Formula & Symmetry & Theory & Result \\
\hline
KTa$_3$Te$_6$ & C2/m & optB86b-vdW & unit cell volume 592.8 Å³; number of atoms in the cell 20 \\
Hf$_6$O$_9$N$_2$ & P1 & PBE & volume of the unit cell (Z = 1) 212.8 Å³; volume per atom 12.52 Å³ \\
Sc2ZnGa & Fm-3m & r²SCAN & cell volume V 295.5 Å³; number of atoms in the cell 16; volume per atom 18.47 Å³ \\
scheelite-type PbWO4 & I41/a & r²SCAN & cell volume 361.4 Å³; number of atoms in the cell 24 \\